- Ta(NH3)3F5 [P21/c]: r²SCAN+rVV10 unit cell volume (Z = 4) 583.9 Å³
- ZrLiC4 [#2]: PBEsol unit cell volume (Z = 1) 69.43 Å³
- ordered Co3Al2.5Ga1.5 [#6]: PBEsol unit cell volume (14 atoms) 176.6 Å³, volume per atom 12.61 Å³
- TiIr [Pm-3m]: PBEsol unit cell volume (Z = 1) 29.31 Å³, volume per atom 14.66 Å³
- beta-quartz-type BeF2: PET-MAD-S 1.6 (machine-learned potential) unit cell volume (9 atoms) 109.0 Å³
- RhNaK2F6 [#225]: PBEsol unit cell volume (40 atoms) 583.9 Å³
- L12 Co3Ti [#221]: r2SCAN (remark: doubtful) unit cell volume 46.17 Å³, number of formula units Z 1, volume per atom 11.54 Å³
- ordered Hf0.5Ti1.5Sn [#164]: r2SCAN unit cell volume 229.5 Å³, number of atoms in the cell 12, volume per atom 19.13 Å³
- hexagonal CdTe: HSEsol unit cell volume (4 atoms) 136.0 Å³, volume per atom 34.00 Å³
- Zn2CdBe2Te5 [#119]: r2SCAN unit cell volume (Z = 2) 547.0 Å³, volume per atom 27.35 Å³
- V4Pd5 [I4/mmm]: MACE-MPA-0 (machine-learned potential) unit cell volume (18 atoms) 261.5 Å³
- L12 Pd3Ti: optB86b-vdW unit cell volume (4 atoms) 58.95 Å³
- WV7O16 [#69]: r2SCAN unit cell volume (96 atoms) 961.9 Å³, volume per atom 10.02 Å³
- Heusler Pd2LiSi: AM05 unit cell volume 202.3 Å³, number of atoms in the cell 16, volume per atom 12.65 Å³
- V2TaHfGe2 [#99]: LAK unit cell volume (Z = 1) 97.64 Å³
- Cd3Zn2S4Te [Imm2]: Stillinger-Weber (force field) unit cell volume (20 atoms) 486.3 Å³
- Pt4Ti3 [#139]: PBEsol unit cell volume (14 atoms) 217.6 Å³
- AuAc2Rb3S4 [#14]: r2SCAN unit cell volume 1381 Å³, number of formula units Z 4
- Y2Se2Te [#119]: RPBE unit cell volume 354.9 Å³, number of atoms in the cell 10, volume per atom 35.49 Å³
- BeBa2B6O12 [#121]: r2SCAN unit cell volume (Z = 2) 578.8 Å³, volume per atom 13.78 Å³
- TmPb2SbO6 [#12]: r2SCAN unit cell volume 280.6 Å³, number of atoms in the cell 20
- BNbO4 [#216]: r²SCAN+D3(BJ)-ATM unit cell volume 437.3 Å³, number of atoms in the cell 24
- K2NiF4-type SnBa2O4: PET-OMat-S (machine-learned potential) unit cell volume (Z = 2) 239.6 Å³, volume per atom 17.11 Å³
- SrAs3 [#12]: PBEsol unit cell volume 398.0 Å³, number of formula units Z 4
- La4GeP2 [#63]: PBEsol unit cell volume 806.0 Å³, number of atoms in the cell 28
- Al2S3 [#160]: HSE06+D3 unit cell volume (hexagonal axes) 561.0 Å³, number of formula units Z 6
- Ta4Na2O11 [#167]: BEEF-vdW unit cell volume (hexagonal axes) 1262 Å³, number of formula units Z 6
- IrCoSi2 [Pmc21]: PBE unit cell volume (8 atoms) 103.2 Å³, volume per atom 12.90 Å³
- NaI [Fm-3m]: PBEsol unit cell volume (8 atoms) 261.1 Å³
- WNiCu2O5 [#2]: r²SCAN+U unit cell volume (Z = 2) 221.0 Å³, volume per atom 12.28 Å³
- SnSi2 [I41/amd]: PBEsol unit cell volume 292.8 Å³, number of formula units Z 4, volume per atom 24.40 Å³
- NiCoMn2P2 [#11]: PBEsol unit cell volume 130.4 Å³, number of atoms in the cell 12